Calculations on europium hexaboride in Pm-3m with AM05 yield a unit cell volume (Z = 1) of 70.28 Å³.

Calculations on HfGe4S6 in R3c with r2SCAN+rVV10 yield a conventional cell volume (hexagonal axes) of 1458 Å³, a number of atoms in the cell of 66 and a volume per atom of 22.09 Å³.